Calculated properties

According to DFT-HSE06, LiGaH<sub>3</sub> (space group P2<sub>1</sub>/c) has a computed minimum vertical gap between the valence and conduction bands of 4.65 eV and a computed band-gap energy (incl. SOC) of 3.96 eV.

At the DFT-HSE06 level, Sr<sub>3</sub>In<sub>2</sub>Cl<sub>8</sub> (space group C2/m) shows a computed minimum vertical gap between the valence and conduction bands of 4.53 eV and a computed band-gap energy (incl. SOC) of 4.36 eV.

At the DFT-HSE06 level, Na<sub>4</sub>TiTeSe<sub>3</sub> (space group Pnma) shows a computed minimum vertical gap between the valence and conduction bands of 2.64 eV and a computed band-gap energy (incl. SOC) of 2.54 eV.

At the r2SCAN+U level, MnAlZrO<sub>5</sub> (space group P2<sub>1</sub>/c) shows a computed minimum vertical gap between the valence and conduction bands of 0.29 eV.

According to DFT-HSE06, K2NaScAs2 (space group Ibam) has a computed minimum vertical gap between the valence and conduction bands of 2.06 eV and a computed band-gap energy (incl. SOC) of 1.90 eV.

According to DFT-HSE06, CH<sub>2</sub>O<sub>2</sub>·HF (space group Pnma) has a computed minimum vertical gap between the valence and conduction bands of 7.65 eV and a computed band-gap energy (incl. SOC) of 7.53 eV.

According to DFT-HSE06, Be(NH3)2Cl2 (space group P21/c) has a computed minimum vertical gap between the valence and conduction bands of 6.87 eV and a computed band-gap energy (incl. SOC) of 6.85 eV.

According to DFT-HSE06, GaAlS<sub>3</sub> (space group Cc) has a computed minimum vertical gap between the valence and conduction bands of 3.42 eV, a density ρ of 2.89 g/cm3 and a decomposition energy ΔE<sub>d</sub> (compound minus competing phases) of 22 meV atom⁻¹.

At the r2SCAN+rVV10 level, GeIrF<sub>8</sub> (space group P3<sub>1</sub>21) shows a computed minimum vertical gap between the valence and conduction bands of 0.72 eV.

At the DFT-HSE06 level, ZnGa<sub>4</sub>As<sub>4</sub>S (space group R3m) shows a computed minimum vertical gap between the valence and conduction bands of 1.35 eV, a density ρ of 5.00 g/cm3 and a decomposition energy ΔE<sub>d</sub> (compound minus competing phases) of 21 meV atom⁻¹.

At the DFT-HSE06 level, Rb2ErCl5 (space group Pnma) (remark: 4f levels left out) shows a computed minimum vertical gap between the valence and conduction bands of 6.25 eV and a computed band-gap energy (incl. SOC) of 6.22 eV.

At the DFT-HSE06 level, TaFeRuAl (space group F-43m) shows a computed minimum vertical gap between the valence and conduction bands of 1.36 eV, a computed band-gap energy (incl. SOC) of 1.12 eV and a computed E<sub>g</sub>^dir (with SOC) of 1.17 eV.

At the r2SCAN+rVV10 level, C<sub>13</sub>H<sub>19</sub>ClGeN<sub>2</sub> (space group P-1) shows a computed minimum vertical gap between the valence and conduction bands of 2.28 eV.

At the r2SCAN+U level, Pb2MnNpO6 (space group P21/c) shows a computed minimum vertical gap between the valence and conduction bands of 1.64 eV and a computed band-gap energy (incl. SOC) of 1.43 eV.

According to r2SCAN+rVV10, Rb2S (space group Pnma) has a computed minimum vertical gap between the valence and conduction bands of 2.61 eV.

According to DFT-HSE06, RbBaInP<sub>2</sub> (space group C2/m) has a computed minimum vertical gap between the valence and conduction bands of 1.06 eV and a computed band-gap energy (incl. SOC) of 1.02 eV.